First-principles data

orthorhombic AsCoSc2 in Amm2 by PBEsol → elastic Debye temperature 416.3 K
orthorhombic AsCuTe3 in Cmc21, T/K = 300 by r2SCAN+rVV10 → median speed (heat carriers along the best direction) 1.4 km/s, median lifetime (heat carriers along the best direction) 4.9 ps
chalcopyrite copper gallium telluride, temperature: 600, bands: hse06, carriers: holes, doping: 19 by strained cells' levels (r2SCAN, without spin-orbit coupling) → holes' deformation potential 2.3 eV
monoclinic As4Fe4Zr3 in Pm by r2SCAN → states at the Fermi level 0.29 per eV per atom
RuNi12Ga3 in P4/mmm by PBEsol → volume 11.0 Å³/atom
trigonal MoS2Se2Ti in P3m1, Cl_S (next to 3 Ti), substituted fraction x = 1/8 by r2SCAN+D3(BJ) → density of states within about 0.4 eV of the Fermi level 0.322 states/eV per atom
tetragonal Ge2HgMgP4 in I-4 by evGW0 from r2SCAN → least direct gap by evGW0 1.94 eV
monoclinic Li4MnS7Si2 in Cc by r2SCAN → distance to the next valence band of its spin 0.00 eV
rhombohedral TlTe (thallium monotelluride) in R3m by r2SCAN+rVV10 → density 7.42 g/cm³, energy above competing phases 160 meV/atom, cohesive energy 2.54 eV/atom, states at Fermi level 0.08 per eV per atom; vs lab value: TlTe (tetragonal, I4/mcm): density 8.42 g/cm³
orthorhombic P5Sc4Zr in Immm by r2SCAN → states at the Fermi level per eV per atom of its element (Sc 3d) 0.20, states at the Fermi level per eV per atom of its element (Zr 4d) 0.52, states at the Fermi level per eV per atom of its element (P 3p) 0.084
trigonal BiCl6NiTl in P312 by r2SCAN+U+rVV10 → electron density of states mass 9.8 m_e, effective density of conduction states at 300 K 7.7e+20 per cm³, distance to the next conduction band of its spin 0.00 eV, hole mass 2.5 m_e, hole density of states mass 2.4 m_e, effective density of valence states at 300 K 9.5e+19 per cm³
monoclinic Cr3GaSe5 in C2/m by r2SCAN → formation energy -0.71 eV/atom
tetragonal Cr6FeMn in P4/mmm by r2SCAN → electrons per atom (filled shells, Cr 3d) 5.1, band centre from the Fermi level (filled shells, Cr 3d) -2.81 eV, electrons per atom (filled shells, Mn 3d) 5.6, band centre from the Fermi level (filled shells, Mn 3d) -3.57 eV, electrons per atom (filled shells, Fe 3d) 6.7, band centre from the Fermi level (filled shells, Fe 3d) -2.76 eV
tetragonal FK3O4Se in I4/mcm, O_i by r2SCAN with HSE06 band edges → unpaired electrons (charge +1) 1, unpaired electrons (charge 0) 0.00, unpaired electrons (charge -1) 1, unpaired electrons (charge -2) 0.00
tetragonal Co5Ta4 in I4/mmm by PET-OMat-S (machine-learned potential) (remark: without LO-TO splitting) → highest zone-center phonon frequency 255 cm-1
orthorhombic Fe3Ir in Pmmn by r2SCAN → resistivity times mean free path along worst axis 21.0 ×10⁻¹⁶ Ω m²
triclinic CH8N4O4Te in P-1 by HSE06+D3(BJ) → calculated smallest direct gap 4.577 eV, hole mass (harmonic mean over directions) 2.482 m_e
orthorhombic C3H5N in Pnma by r2SCAN+rVV10 → electrons per atom (filled shells, C 2p) 2.9, band centre from the valence band top (filled shells, C 2p) -2.95 eV, electrons per atom (filled shells, H 1s) 0.7, band centre from the valence band top (filled shells, H 1s) -3.47 eV, electrons per atom (filled shells, N 2p) 3.5, band centre from the valence band top (filled shells, N 2p) -1.18 eV
Cu2InCrO4 in P-3m1, at 300 K by r2SCAN+U → lattice thermal conductivity within one 100 nm grain (a) 13 W/(m K), lattice thermal conductivity within one 100 nm grain (b) 13 W/(m K), lattice thermal conductivity within one 100 nm grain (c) 15 W/(m K)
monoclinic La2NiO6Zn in C2/m by r2SCAN+U → electronic permittivity 8.05, ionic permittivity 17.4, refractive index 2.84, birefringence 0.065, reflectance below the gap 0.229, electronic polarisability 19.3 Å³ per formula unit
tetragonal Mo2Rh9V in P4/mmm by r2SCAN → width of hyperbolic range 0.00 eV, mean interband ε2 from 800 to 2500 nm 76
orthorhombic BiCa2O6V in Cmc21, La_Ca by HSE06 → transition level above valence band (+1/0) 2.84 eV, transition level below conduction band (+1/0) 1.36 eV
Sr3GeS4 in Pmm2 by r2SCAN+rVV10 → volume 25.9 Å³/atom
monoclinic Hf2S4Se2Ta in Cm by rev-vdW-DF2 → volume 21.8 Å³/atom
hexagonal Rb2CmF6 in P-62m by r2SCAN → sizes of spin moments (with spin-orbit coupling, Cm) 5.37 μB, net spin moment (with spin-orbit coupling) 5.80 μB per formula unit
orthorhombic Mo2Si6Ta in C222 by TPSS (remark: doubtful: it includes the strain energy of another functional's geometry) → formation energy -0.53 eV/atom
tetragonal AlCuOSe in P4/nmm by r2SCAN → field gradient Vzz (Cu) -0.03 ×10²¹ V/m², field gradient Vzz (Al) 2.76 ×10²¹ V/m², field gradient's asymmetry (Al) 0.00, quadrupole coupling size (Al) 9.80 MHz, highest NQR line (Al) 2.94 MHz, field gradient Vzz (O) -0.97 ×10²¹ V/m²
δ-yttrium dihydride by HISS+SOC → calculated band gap 0.00 eV
Cu2MgSiSe4 in Pmn21 by r2SCAN → rms displacement along one axis (Se, 0 K) 4.3 pm, rms displacement along one axis (Se, 300 K) 10.1 pm
monoclinic CaCrO12P4 in C2/c by r2SCAN+U → elastic constant (C44) 56.1 GPa, elastic constant (C55) 20.9 GPa, elastic constant (C66) 22.0 GPa, elastic constant (C15) -6.8 GPa, elastic constant (C25) -1.8 GPa, elastic constant (C35) -2.4 GPa
Mo3TeS8 in R-3m by rev-vdW-DF2 (remark: doubtful: it includes the strain energy of another functional's geometry) → formation energy -0.41 eV/atom
KBaPSe4 in Pnma by r2SCAN and r2SCAN+rVV10 → highest polar longitudinal frequency 460 cm-1